Calculated properties

LaMgSi (space group I4/mmm) by r²SCAN → mean Bader basin volume (La) 25.4 Å³, mean Bader basin volume (Mg) 10.2 Å³, mean Bader basin volume (Si) 38.2 Å³
C5H12Cl2N4OZn (space group #2) by r2SCAN+rVV10 → mean Bader basin volume (Zn) 12.6 Å³, mean Bader basin volume (C) 7.9 Å³, mean Bader basin volume (O) 12.6 Å³, mean Bader basin volume (N) 14.4 Å³, mean Bader basin volume (H) 5.5 Å³, mean Bader basin volume (Cl) 32.9 Å³
Y3UO7 (space group #63) by r2SCAN+U → mean Bader basin volume (Y) 12.7 Å³, mean Bader basin volume (U) 15.6 Å³, mean Bader basin volume (O) 14.5 Å³
PtCu15Au4 (space group #123) by r²SCAN → mean Bader basin volume (Pt) 17.8 Å³, mean Bader basin volume (Cu) 11.2 Å³, mean Bader basin volume (Au) 18.0 Å³
Bi2NiSnO6 (space group P21/c) by r2SCAN+U → mean Bader basin volume (Bi) 16.8 Å³, mean Bader basin volume (Ni) 9.0 Å³, mean Bader basin volume (Sn) 9.7 Å³, mean Bader basin volume (O) 12.4 Å³
C15H13N5O2 (space group #7) by r2SCAN+rVV10 → mean Bader basin volume (C) 10.0 Å³, mean Bader basin volume (H) 5.9 Å³, mean Bader basin volume (O) 18.7 Å³, mean Bader basin volume (N) 12.6 Å³
Ca3Mg7Zn2 (space group #166) by r²SCAN → mean Bader basin volume (Ca) 17.8 Å³, mean Bader basin volume (Mg) 21.7 Å³, mean Bader basin volume (Zn) 49.8 Å³
Ba2PtGaN (space group #11) by r2SCAN+rVV10 → mean Bader basin volume (Ba) 26.3 Å³, mean Bader basin volume (Pt) 31.3 Å³, mean Bader basin volume (Ga) 15.1 Å³, mean Bader basin volume (N) 18.3 Å³
Th2Co (space group #12) by r²SCAN → mean Bader basin volume (Th) 27.5 Å³, mean Bader basin volume (Co) 18.6 Å³
La2Ni3Si2 (space group #14) by r²SCAN → mean Bader basin volume (La) 22.4 Å³, mean Bader basin volume (Ni) 15.6 Å³, mean Bader basin volume (Si) 19.1 Å³
La2Au3Zn4Sn (space group #115) by r²SCAN → mean Bader basin volume (La) 23.0 Å³, mean Bader basin volume (Au) 26.4 Å³, mean Bader basin volume (Zn) 15.5 Å³, mean Bader basin volume (Sn) 24.1 Å³
YPdTeO6 (space group P-31c) by r²SCAN → mean Bader basin volume (Y) 12.9 Å³, mean Bader basin volume (Pd) 12.5 Å³, mean Bader basin volume (Te) 8.4 Å³, mean Bader basin volume (O) 13.6 Å³
Cu(IO3)2 (space group #11) by r2SCAN+rVV10 → mean Bader basin volume (Cu) 9.0 Å³, mean Bader basin volume (I) 15.9 Å³, mean Bader basin volume (O) 14.3 Å³
Y6IrBr10 (space group #2) by r2SCAN+rVV10 → mean Bader basin volume (Y) 16.1 Å³, mean Bader basin volume (Ir) 38.6 Å³, mean Bader basin volume (Br) 38.6 Å³
LaNi2GeN (space group #63) by r²SCAN → mean Bader basin volume (La) 18.6 Å³, mean Bader basin volume (Ni) 12.8 Å³, mean Bader basin volume (Ge) 16.7 Å³, mean Bader basin volume (N) 12.1 Å³
Cu3Si (space group #12) by r²SCAN → mean Bader basin volume (Cu) 11.2 Å³, mean Bader basin volume (Si) 13.0 Å³
Zr4InAlC2 (space group #187) by r²SCAN → mean Bader basin volume (Zr) 14.6 Å³, mean Bader basin volume (In) 29.1 Å³, mean Bader basin volume (Al) 26.3 Å³, mean Bader basin volume (C) 14.8 Å³
Sr3SiCl2 (space group Immm) by r2SCAN+rVV10 → mean Bader basin volume (Sr) 21.2 Å³, mean Bader basin volume (Si) 50.5 Å³, mean Bader basin volume (Cl) 34.7 Å³
LaRh6As4 (space group #187) by r²SCAN → mean Bader basin volume (La) 19.3 Å³, mean Bader basin volume (Rh) 15.9 Å³, mean Bader basin volume (As) 15.1 Å³
jarosite-type RbFe3(SeO4)2(OH)6 by r2SCAN+U → mean Bader basin volume (Rb) 21.9 Å³, mean Bader basin volume (Fe) 7.6 Å³, mean Bader basin volume (H) 2.1 Å³, mean Bader basin volume (Se) 8.4 Å³, mean Bader basin volume (O) 15.2 Å³
Ba2Fe2OSe2F2 (space group #139) by r²SCAN → mean Bader basin volume (Ba) 23.8 Å³, mean Bader basin volume (Fe) 11.2 Å³, mean Bader basin volume (O) 13.2 Å³, mean Bader basin volume (Se) 29.9 Å³, mean Bader basin volume (F) 14.5 Å³
CuAu4 (space group C2/m) by r²SCAN → mean Bader basin volume (Cu) 10.9 Å³, mean Bader basin volume (Au) 17.8 Å³
Ni2RhSi2 (space group #12) by r²SCAN → mean Bader basin volume (Ni) 11.2 Å³, mean Bader basin volume (Rh) 16.2 Å³, mean Bader basin volume (Si) 10.7 Å³
Na2Cu(CO3)(SO4) (space group #11) by r2SCAN+U → mean Bader basin volume (Na) 8.8 Å³, mean Bader basin volume (Cu) 9.9 Å³, mean Bader basin volume (C) 3.4 Å³, mean Bader basin volume (S) 3.5 Å³, mean Bader basin volume (O) 16.2 Å³
FrTcF8 (space group P4/nmm) by r²SCAN → mean Bader basin volume (Fr) 39.1 Å³, mean Bader basin volume (Tc) 7.4 Å³, mean Bader basin volume (F) 14.6 Å³
SnRuSbO6 (space group P42nm) by r²SCAN → mean Bader basin volume (Sn) 9.9 Å³, mean Bader basin volume (Ru) 11.9 Å³, mean Bader basin volume (Sb) 9.3 Å³, mean Bader basin volume (O) 12.1 Å³
Pd5Au7 (space group #12) by r²SCAN → mean Bader basin volume (Pd) 15.4 Å³, mean Bader basin volume (Au) 17.2 Å³
Hf4MnRu5 (space group #123) by r²SCAN → mean Bader basin volume (Hf) 12.7 Å³, mean Bader basin volume (Mn) 11.4 Å³, mean Bader basin volume (Ru) 20.2 Å³
EuPd3B (space group #221) by r²SCAN → mean Bader basin volume (Eu) 17.3 Å³, mean Bader basin volume (Pd) 18.9 Å³, mean Bader basin volume (B) 7.7 Å³
tetragonal W5Si3 by r²SCAN → mean Bader basin volume (W) 15.0 Å³, mean Bader basin volume (Si) 13.1 Å³
SrTiAsF (space group P4/nmm) by r²SCAN → mean Bader basin volume (Sr) 17.5 Å³, mean Bader basin volume (Ti) 13.5 Å³, mean Bader basin volume (As) 34.1 Å³, mean Bader basin volume (F) 14.3 Å³
Cs3PuS3 (space group #2) by r2SCAN+rVV10 → mean Bader basin volume (Cs) 41.2 Å³, mean Bader basin volume (Pu) 25.9 Å³, mean Bader basin volume (S) 41.9 Å³